First-principles data

When MgBeTe$_{2}$ in Pna2$_{1}$, No. 33 is calculated with the study of doping limits (r²SCAN, against HSE06's band edges), the p-type pinning energy relative to the VBM is -0.29 eV and the n-type doping limit below the conduction band minimum is 1.05 eV. When Sr2Be2O3Te in R32 is calculated with the study of doping limits (r²SCAN, against HSE06's band edges), the p-type pinning energy relative to the VBM is -0.04 eV and the n-type doping limit below the conduction band minimum is -0.45 eV. We ran the study of doping limits (r²SCAN+rVV10, against HSE06's band edges) on Tl$_{3}$NbS$_{4}$ in Pnma, No. 62 and found that its p-type pinning energy relative to the VBM is 0.54 eV. We ran the study of doping limits (r²SCAN+rVV10, against HSE06's band edges) on chalcopyrite MgGeAs$_{2}$ and found that its p-type pinning energy relative to the VBM is 0.14 eV and its n-type doping limit below the conduction band minimum is 0.17 eV.